Calculated properties

formula; space group; functional; result
Cu2GaAlSe4; I-4; DFT (PBEsol); "cell volume V 342.9 Å³; number of atoms in the cell 16; volume per atom 21.43 Å³"
magnesium zinc oxide (MgZnO2); P-4m2, No. 115; DFT (PBE); "conventional cell volume 49.63 Å³; number of formula units Z 1"
Ca4PdIn; C2/c; DFT (PBEsol); "unit cell volume (24 atoms) 704.2 Å³; volume per atom 29.34 Å³"
SnGeSi4N8; Pm; r2SCAN meta-GGA; "volume of the conventional unit cell 162.7 Å³; number of atoms in the cell 14"
Ba2VWO6; Fm-3m; r2SCAN+U; conventional cell volume (40 atoms) 526.0 Å³
lanthanum zirconium telluride (La2ZrTe6); P-62m, No. 189; DFT (PBE); "unit-cell volume 269.9 Å³; number of formula units Z 1; volume per atom 29.99 Å³"
yttrium lutetium boride (YLuB2); P-1, No. 2; r2SCAN+D3(BJ); cell volume (Z = 2) 137.8 Å³
barium bismuth oxide (Ba2Bi2O5); P21/c, No. 14; HSE06+D3; "conventional cell volume 320.8 Å³; number of atoms in the cell 18"
Mg2Ga2S2Se3; P-3m1, No. 164; PBEsol+D3(BJ); "unit cell volume 189.9 Å³; number of formula units Z 1"
GaNb3O9; C2/c; r2SCAN meta-GGA; "conventional cell volume 827.3 Å³; number of atoms in the cell 52"
Ba-Pt-Cu-Bi compound Ba2PtCuBi2; P-6m2, No. 187; DFT (PBEsol); volume of the conventional unit cell (Z = 1) 181.2 Å³
Ba2AuAs; Fm-3m; r2SCAN meta-GGA; "unit-cell volume 507.7 Å³; number of atoms in the cell 16"
MgGe2ZnO4; P3m1; DFT (PBE); volume of the unit cell (8 atoms) 124.5 Å³
vanadium tungsten molybdenum silicide (VW2MoSi8); P2/m, No. 10; DFT-LDA; "cell volume V 155.5 Å³; number of atoms in the cell 12"
Ti4C3O; Cmmm, No. 65; SevenNet-0 (machine-learned potential); conventional cell volume (Z = 2) 162.2 Å³
AgNCO; Pm, No. 6; HSE06+D3; unit cell volume (Z = 2) 119.3 Å³
Ag2ICl; P4/mmm, No. 123; PET-OMat-S (machine-learned potential); volume of the unit cell (4 atoms) 103.3 Å³
sodium tin nitride (NaSnN); P63mc, No. 186; r2SCAN+rVV10; cell volume V (6 atoms) 103.1 Å³
lead iron oxide (PbFe2O4); R3, No. 146; r2SCAN+U; volume of the conventional unit cell (hexagonal axes, 21 atoms) 364.8 Å³
Au-Al compound Au2Al; Fm-3m, No. 225; DFT (PBEsol); "unit cell volume (12 atoms) 216.7 Å³; volume per atom 18.06 Å³"
lithium tantalum niobium oxide (Li2TaNbO6); R3, No. 146; DFT (PBE); "cell volume V (hexagonal axes) 325.2 Å³; number of formula units Z 3; volume per atom 10.84 Å³"
Ta-Mo compound Ta3Mo; Pmma, No. 51; EAM (force field); "cell volume V 138.8 Å³; number of formula units Z 2"
Sc-Fe-Al compound Sc2Fe3Al; P63/mmc, No. 194; PET-OMat-S (machine-learned potential); "unit cell volume (Z = 2) 177.8 Å³; volume per atom 14.82 Å³"
lead tin mercury sulfide (Pb2Sn2HgS5); Cm, No. 8; PET-OMat-S (machine-learned potential); "volume of the unit cell 530.0 Å³; number of atoms in the cell 20; volume per atom 26.50 Å³"